Ba3GeSe4 [Pmn21]
functional: r²SCAN+rVV10
Ge–Se nearest-neighbor distance: 2.52 Å
Ba–Se nearest-neighbor distance: 3.25 Å

Ba2WAlO6 [I4/mmm], neutral O interstitial, 30-atom cell, from the pure elements
functional: DFT (PBEsol)
formation energy E<sub>f</sub>: 3.85 eV

Cu<sub>2</sub>ZnSnSe<sub>4</sub>(100) (I-4)/ZnCr<sub>2</sub>O<sub>4</sub>(100) (Fd-3m) junction
functional: r²SCAN+rVV10
shortest interfacial contact distance: 1.97 Å
interfacial dipole energy: -0.99 eV

ordered BeGe<sub>0.5</sub>Si<sub>0.5</sub>N<sub>2</sub> [Pc]
functional: DFT (r2SCAN)
E<sub>f</sub>: -1.08 eV per atom

CaCdPH [P6<sub>3</sub>mc], Ca-site Lu (LuCa), 1 in every 8 substituted
functional: optB88-vdW
remark: doubtful: it includes the strain energy of another functional's geometry
substitution energy E<sub>sub</sub>: 1.10 eV

Pb4SSe2Te [I-42m]
functional: TM
atomic volume: 40.0 A^3/atom

PdNb<sub>2</sub>Te<sub>6</sub>, atomically thin sheet
functional: rev-vdW-DF2
WF: 4.68 eV

Sr2Ni4SnAs3 [P-4m2]
functional: DFT (r2SCAN)
atomic volume: 17.9 A^3/atom

ReGa<sub>5</sub> [Cmce]
functional: DFT (r2SCAN)
shortest Ga–Ga distance: 2.38 Å
Re–Ga nearest-neighbor distance: 2.48 Å

Cmcm ZrGe2(010) on Fm-3m Pd(110), fit 2
functional: r²SCAN+rVV10
W<sub>sep</sub>: 4.47 J/m^2
shortest interfacial contact distance: 2.43 Å
V<sub>CPD</sub>: -1.20 eV

ordered Hf<sub>0.5</sub>Zr<sub>1.5</sub>MoSi<sub>2</sub> [Cm]
functional: hybrid DFT (HSE06)
calculated electronic band gap: 0.00 eV

IrAgZn<sub>2</sub> [Fm-3m], Mössbauer signal from 193Ir nuclei
functional: DFT (r2SCAN)
δ(Ir) relative to metallic Ir: -0.55 mm/s
Mössbauer quadrupole splitting of iridium: 0.00 mm/s

CaPdBi, (110) film, about 7 Å thick, with Y for the outermost Ca
functional: DFT (PBEsol)
remark: doubtful
near-Fermi-level density of states (DOS, window half-width ≈ 0.2 eV): 0.754 states/eV per atom

La<sub>2</sub>Si<sub>2</sub>O<sub>7</sub> [C2/m]
functional: AM05
calculated smallest valence-to-conduction band gap at the same k-point: 4.747 eV

ordered CuGa<sub>0.5</sub>Al<sub>0.5</sub>Se<sub>2</sub> [I-4], +1.8% [110]/[001] shear strain
functional: DFT (r2SCAN)
lowest zone-center optical phonon frequency (negative if imaginary): 65.07 1/cm

Mg3NiGa3 [C2/m]
functional: DFT (r2SCAN)
Bader volume averaged over Mg sites: 7.0 Å^3
Bader volume averaged over Ni sites: 20.3 Å^3
Bader volume averaged over Ga sites: 27.9 Å^3

RbSnInBr<sub>4</sub>Cl<sub>2</sub> [C2]
functional: DFT (PBEsol)
E<sub>f</sub>: -1.22 eV per atom

C<sub>11</sub>H<sub>14</sub>ClNO<sub>3</sub>S [P-1]
functional: r²SCAN+rVV10
energy above the convex hull: 226 meV per atom
cohesive energy of the solid: 4.62 eV per atom
crystallographic density D<sub>x</sub>: 1.48 g/cm3

RhPd<sub>2</sub>Pt<sub>9</sub> [P4/mmm]
functional: DFT (r2SCAN)
DOS(E<sub>F</sub>): 1.52 per eV per atom

scheelite-type BaMoO<sub>4</sub>
functional: derived from the RPA on formation and cohesion (on r²SCAN's orbitals)
ΔE<sub>f</sub> per O atom (RPA): -3.98 eV

Ta<sub>8</sub>WMo<sub>2</sub> [C2/m]
functional: DFT (r2SCAN)
real part of the dielectric function at 633 nm: -0.08
absorptive part ε<sub>2</sub> of the complex permittivity for 633 nm light: 19

Ca2B2O5 [P-1]
functional: DFT (r2SCAN)
electron occupation of the 2p subshell per boron atom: 1.1
occupied B 2p band centre relative to the VBM: -4.41 eV
electron occupation of the 2p subshell per oxygen atom: 5.1
occupied O 2p band centre relative to the VBM: -2.54 eV

Ni<sub>3</sub>Rh<sub>2</sub>Ir<sub>2</sub> [C2/m]
functional: DFT (r2SCAN)
calculated electronic band gap: 0.00 eV

BaAg<sub>2</sub>SeS [I4cm]
functional: r²SCAN+rVV10
electron occupation of the 3p subshell per sulfur atom: 5.1
occupied S 3p band centre relative to the VBM: -2.58 eV